[r2SCAN+rVV10] ZrCs₄Te₄ (P4₂/nmc, #137): unit cell volume = 914.9 Å³, number of atoms in the cell = 18, volume per atom = 50.83 Å³
[HSE06] ScIrFeB2 (I-4m2): unit cell volume (10 atoms) = 115.3 Å³
[SevenNet-0 (machine-learned potential)] NbTaO₄F₂ (Imm2, #44): unit cell volume = 252.9 Å³, number of formula units Z = 2
[r2SCAN+SOC] TaHf₃C₄ (I4/mmm, #139): unit cell volume (16 atoms) = 192.9 Å³
[LDA] diamond-cubic germanium: unit cell volume = 178.1 Å³, number of atoms in the cell = 8
[MACE-MPA-0+D3(BJ) (machine-learned potential)] Ge₃SiO₈ (C2/m, #12): unit cell volume = 218.9 Å³, number of formula units Z = 2, volume per atom = 9.121 Å³
[r2SCAN+rVV10] Sn₂Sr₃As₄ (P2₁/c, #14): unit cell volume = 1061 Å³, number of formula units Z = 4
[PBE] Li₂ICl (P4/mmm, #123): unit cell volume = 90.75 Å³, number of formula units Z = 1, volume per atom = 22.69 Å³
[SevenNet-0+D3(BJ) (machine-learned potential)] cubic SZO (Pm3̄m, #221): unit cell volume (5 atoms) = 72.81 Å³
[r²SCAN] Mg2Pt (I4/mcm): unit cell volume (Z = 4) = 224.6 Å³, volume per atom = 18.72 Å³
[r²SCAN] Cd₄Cs₃F₁₂ (Im3̄m, #229): unit cell volume (Z = 2) = 690.1 Å³, volume per atom = 18.16 Å³
[MACE-MPA-0 (machine-learned potential)] CdCu₂GeSeS₃ (Cm, #8): unit cell volume (Z = 2) = 339.3 Å³